We ran r2SCAN+U on double perovskite Mn2FeSbO6 (300 K) and found that its lattice thermal conductivity (a) is 3.2 W/(m K), its lattice thermal conductivity (b) is 3.4 W/(m K) and its lattice thermal conductivity (c) is 3.4 W/(m K). We ran r²SCAN on tetragonal Y2Pt3AuSn4 (space group P-4m2) and found that its mean Bader basin volume (Y) is 17.6 Å³, its mean Bader basin volume (Pt) is 26.8 Å³, its mean Bader basin volume (Au) is 23.7 Å³ and its mean Bader basin volume (Sn) is 20.4 Å³.